DFT results

| Compound | Space group | Method | Result |
|---|---|---|---|
| BaPdZn2 | R-3m | OFR2 | unit cell volume (hexagonal axes) 281.8 Å³; number of formula units Z 3 |
| Be | P63/mmc | SevenNet-l3i5 (machine-learned potential) | unit cell volume (2 atoms) 15.89 Å³; volume per atom 7.944 Å³ |
| ringwoodite (Mg2SiO4) | - | PBE | conventional cell volume 539.7 Å³; number of atoms in the cell 56 |
| β-NiAl | - | PBE+SOC | unit cell volume 24.23 Å³; number of atoms in the cell 2 |
| Zr2VAl3 | R-3m | PBEsol | unit cell volume (hexagonal axes) 310.6 Å³; number of formula units Z 3; volume per atom 17.25 Å³ |
| Ni2CoSn | F-43m | PET-OMat-S (machine-learned potential) | cell volume V 208.1 Å³; number of formula units Z 4 |
| Rh3Ga | Fm-3m | MACE-MPA-0 (machine-learned potential) | volume of the conventional unit cell 230.4 Å³; number of atoms in the cell 16; volume per atom 14.40 Å³ |
| In3Al2N2As3 | R3m | MACE-MPA-0 (machine-learned potential) | cell volume (hexagonal axes) 638.7 Å³; number of atoms in the cell 30 |